First-principles data

We ran r²SCAN+U+rVV10 on the manganese iodide MnI2 (P-3m1) and found that its Mn spin moment is 4.63 Bohr magnetons. Measurements on it find an ordered moment of 4.6 μB (CdI2 type, for Mn, helimagnetic phase).

We ran DFT (PBEsol) on B1 MnO and found that its Mn spin moment is 3.96 Bohr magnetons. Experimentally, MnO (Fm-3m) has an ordered moment of 4.58 μB (for Mn).

We ran r2SCAN meta-GGA on Mn3B4 (Immm) and found that its Mn spin moment is 2.47 Bohr magnetons. Experiment gives Mn3B4 (Immm) an ordered moment of 0.44 μB (orthorhombic, for Mn, 4.2 K, Mn II site).